{"compound": "MgPdH", "space_group": "P4/mmm", "method": "r²SCAN with the coupling to phonons", "electronic specific heat coefficient γ calculated with r2SCAN [mJ/(mol K²)]": 1.98}
{"compound": "Sc2RuZn", "space_group": "Fm-3m", "method": "r²SCAN with the coupling to phonons", "electronic specific heat coefficient γ calculated with r2SCAN [mJ/(mol K²)]": 5.61}
{"compound": "CeIrPt4Si", "space_group": "P4/mmm", "method": "r²SCAN with the coupling to phonons", "electronic specific heat coefficient γ calculated with r2SCAN [mJ/(mol K²)]": 8.41}
{"compound": "cubic ZrP", "method": "r²SCAN with the coupling to phonons", "electronic specific heat coefficient γ calculated with r2SCAN [mJ/(mol K²)]": 3.77}